DFT results

| crystal | method | remark | n-type SBH [eV] | p-type SBH [eV] |
|---|---|---|---|---|
| LaPd$_5$/GaN (10$\bar{1}$0) interface | r2SCAN with HSE06 band edges | this method failed its lab check | 1.31 | 1.85 |